First-principles data

Task: estimate the r²SCAN + spin-orbit coupling result for sodium lanthanum bismuth selenide (Na2LaBiSe4) (No. 10).
Answer: valence-band spin-splitting energy 0.00 meV, VB spin-splitting coefficient α 0.00 eV Å, energy separation of the spin-split conduction bands 0.00 meV and CB spin-splitting coefficient α 0.00 eV Å

Task: estimate the r²SCAN + spin-orbit coupling result for zircon-type PbThV2O8 (No. 119).
Answer: valence-band spin-splitting energy 31 meV and energy separation of the spin-split conduction bands 0.00 meV

Task: estimate the r²SCAN + spin-orbit coupling result for HgWO3F2 (No. 11).
Answer: valence-band spin-splitting energy 0.00 meV, VB spin-splitting coefficient α 0.00 eV Å, energy separation of the spin-split conduction bands 0.00 meV and CB spin-splitting coefficient α 0.00 eV Å

Task: estimate the r²SCAN + spin-orbit coupling result for AIS (AgInS2) (No. 166).
Answer: valence-band spin-splitting energy 0.00 meV, VB spin-splitting coefficient α 0.00 eV Å, energy separation of the spin-split conduction bands 0.00 meV and CB spin-splitting coefficient α 0.00 eV Å

Q: What does r²SCAN + spin-orbit coupling give for barium indium molybdenum oxide (Ba3In2MoO9) (No. 164)?
A: The valence-band spin-splitting energy is 0.00 meV, the VB spin-splitting coefficient α is 0.00 eV Å, the energy separation of the spin-split conduction bands is 0.00 meV and the CB spin-splitting coefficient α is 0.00 eV Å.

Q: What does r²SCAN + spin-orbit coupling give for K2AlF5·H2O (Cmcm)?
A: The valence-band spin-splitting energy is 0.00 meV, the VB spin-splitting coefficient α is 0.00 eV Å, the energy separation of the spin-split conduction bands is 0.00 meV and the CB spin-splitting coefficient α is 0.00 eV Å.

Q: What does r²SCAN + spin-orbit coupling give for K2NaCo(CN)6 (No. 14)?
A: The valence-band spin-splitting energy is 0.00 meV, the VB spin-splitting coefficient α is 0.00 eV Å, the energy separation of the spin-split conduction bands is 0.00 meV and the CB spin-splitting coefficient α is 0.00 eV Å.

Q: What does r²SCAN + spin-orbit coupling give for calcium lanthanum bismuth oxide (Ca2LaBiO6) (No. 14)?
A: The valence-band spin-splitting energy is 0.00 meV, the VB spin-splitting coefficient α is 0.00 eV Å, the energy separation of the spin-split conduction bands is 0.00 meV and the CB spin-splitting coefficient α is 0.00 eV Å.

Q: What does r²SCAN + spin-orbit coupling give for rubidium silver gold bromide (Rb2AgAuBr6) (No. 139)?
A: The valence-band spin-splitting energy is 0.00 meV, the VB spin-splitting coefficient α is 0.00 eV Å, the energy separation of the spin-split conduction bands is 0.00 meV and the CB spin-splitting coefficient α is 0.00 eV Å.

Q: What does r²SCAN + spin-orbit coupling give for sodium palladium gold oxide (NaPdAuO4) (No. 74)?
A: The valence-band spin-splitting energy is 0.00 meV, the VB spin-splitting coefficient α is 0.00 eV Å, the energy separation of the spin-split conduction bands is 0.00 meV and the CB spin-splitting coefficient α is 0.00 eV Å.

Q: What does r²SCAN + spin-orbit coupling give for Ba4BiAsCl2 (No. 10)?
A: The valence-band spin-splitting energy is 0.00 meV, the VB spin-splitting coefficient α is 0.00 eV Å, the energy separation of the spin-split conduction bands is 0.00 meV and the CB spin-splitting coefficient α is 0.00 eV Å.

Task: estimate the r²SCAN + spin-orbit coupling result for CsCaH2F (No. 123).
Answer: valence-band spin-splitting energy 0.00 meV, VB spin-splitting coefficient α 0.00 eV Å, energy separation of the spin-split conduction bands 0.00 meV and CB spin-splitting coefficient α 0.00 eV Å

Task: estimate the r²SCAN + spin-orbit coupling result for Na2Ru(NO)(NO2)4(OH)·2H2O (C2/m).
Answer: valence-band spin-splitting energy 0.00 meV, VB spin-splitting coefficient α 0.00 eV Å, energy separation of the spin-split conduction bands 0.00 meV and CB spin-splitting coefficient α 0.00 eV Å

Task: estimate the r²SCAN + spin-orbit coupling result for RbKTeSe4 (No. 8).
Answer: valence-band spin-splitting energy 0.00 meV and energy separation of the spin-split conduction bands 16 meV

Task: estimate the r²SCAN + spin-orbit coupling result for In2GeS4 (Pnma).
Answer: valence-band spin-splitting energy 0.00 meV, VB spin-splitting coefficient α 0.00 eV Å, energy separation of the spin-split conduction bands 0.00 meV and CB spin-splitting coefficient α 0.00 eV Å

Q: What does r²SCAN + spin-orbit coupling give for Cs2HfAt6 (No. 225)?
A: The valence-band spin-splitting energy is 0.00 meV, the VB spin-splitting coefficient α is 0.00 eV Å, the energy separation of the spin-split conduction bands is 0.00 meV and the CB spin-splitting coefficient α is 0.00 eV Å.

Task: estimate the r²SCAN + spin-orbit coupling result for NH4BH4 (No. 28).
Answer: valence-band spin-splitting energy 0.00 meV and energy separation of the spin-split conduction bands 0.00 meV

Task: estimate the r²SCAN + spin-orbit coupling result for Tl2Pt2O7 (Fd-3m).
Answer: valence-band spin-splitting energy 0.00 meV, VB spin-splitting coefficient α 0.00 eV Å, energy separation of the spin-split conduction bands 0.00 meV and CB spin-splitting coefficient α 0.00 eV Å

Task: estimate the r²SCAN + spin-orbit coupling result for potassium yttrium tin sulfide (K2Y4Sn2S11) (No. 130).
Answer: valence-band spin-splitting energy 0.00 meV, VB spin-splitting coefficient α 0.00 eV Å, energy separation of the spin-split conduction bands 0.00 meV and CB spin-splitting coefficient α 0.00 eV Å

Q: What does r²SCAN + spin-orbit coupling give for potassium magnesium bismuth antimonide (K2Mg2BiSb) (No. 99)?
A: The valence-band spin-splitting energy is 0.00 meV, the energy separation of the spin-split conduction bands is 0.00 meV and the CB spin-splitting coefficient α is 0.14 eV Å.

Task: estimate the r²SCAN + spin-orbit coupling result for K2CaZnP2 (Ibam).
Answer: valence-band spin-splitting energy 0.00 meV, VB spin-splitting coefficient α 0.00 eV Å, energy separation of the spin-split conduction bands 0.00 meV and CB spin-splitting coefficient α 0.00 eV Å

Task: estimate the r²SCAN + spin-orbit coupling result for lithium gold iodide (LiAuI4) (No. 14).
Answer: valence-band spin-splitting energy 0.00 meV, VB spin-splitting coefficient α 0.00 eV Å, energy separation of the spin-split conduction bands 0.00 meV and CB spin-splitting coefficient α 0.00 eV Å

Task: estimate the r²SCAN + spin-orbit coupling result for potassium thallium thorium sulfide (K3TlTh2S6) (No. 12).
Answer: valence-band spin-splitting energy 0.00 meV, VB spin-splitting coefficient α 0.00 eV Å, energy separation of the spin-split conduction bands 0.00 meV and CB spin-splitting coefficient α 0.00 eV Å

Task: estimate the r²SCAN + spin-orbit coupling result for NaAcOBr2 (P4/nmm).
Answer: valence-band spin-splitting energy 0.00 meV, VB spin-splitting coefficient α 0.00 eV Å, energy separation of the spin-split conduction bands 0.00 meV and CB spin-splitting coefficient α 0.00 eV Å

Q: What does r²SCAN + spin-orbit coupling give for Ag2Ga2TeSe3 (C2)?
A: The valence-band spin-splitting energy is 31 meV, the VB spin-splitting coefficient α is 0.54 eV Å, the energy separation of the spin-split conduction bands is 0.00 meV and the CB spin-splitting coefficient α is 0.32 eV Å.

Task: estimate the r²SCAN + spin-orbit coupling result for strontium lanthanum indium selenide (Sr2LaInSe4) (No. 10).
Answer: valence-band spin-splitting energy 0.00 meV, VB spin-splitting coefficient α 0.00 eV Å, energy separation of the spin-split conduction bands 0.00 meV and CB spin-splitting coefficient α 0.00 eV Å

Q: What does r²SCAN + spin-orbit coupling give for sodium thallium yttrium bromide (Na2TlYBr6) (No. 146)?
A: The valence-band spin-splitting energy is 10 meV, the VB spin-splitting coefficient α is 0.09 eV Å, the energy separation of the spin-split conduction bands is 160 meV and the CB spin-splitting coefficient α is 0.64 eV Å.

Task: estimate the r²SCAN + spin-orbit coupling result for calcium hafnate (CaHfO3) (No. 99).
Answer: valence-band spin-splitting energy 0.00 meV, energy separation of the spin-split conduction bands 0.00 meV and CB spin-splitting coefficient α 0.09 eV Å

Task: estimate the r²SCAN + spin-orbit coupling result for C18H14F4I2N4 (C2/m).
Answer: valence-band spin-splitting energy 0.00 meV, VB spin-splitting coefficient α 0.00 eV Å, energy separation of the spin-split conduction bands 0.00 meV and CB spin-splitting coefficient α 0.00 eV Å

Q: What does r²SCAN + spin-orbit coupling give for RbAsBr4 (No. 63)?
A: The valence-band spin-splitting energy is 0.00 meV, the VB spin-splitting coefficient α is 0.00 eV Å, the energy separation of the spin-split conduction bands is 0.00 meV and the CB spin-splitting coefficient α is 0.00 eV Å.

Task: estimate the r²SCAN + spin-orbit coupling result for T1-phase sodium niobium oxide.
Answer: valence-band spin-splitting energy 0.00 meV, VB spin-splitting coefficient α 0.00 eV Å, energy separation of the spin-split conduction bands 0.00 meV and CB spin-splitting coefficient α 0.00 eV Å

Task: estimate the r²SCAN + spin-orbit coupling result for potassium calcium neptunium oxide (KCa2NpO6) (No. 146).
Answer: valence-band spin-splitting energy 46 meV, VB spin-splitting coefficient α 0.23 eV Å and energy separation of the spin-split conduction bands 27 meV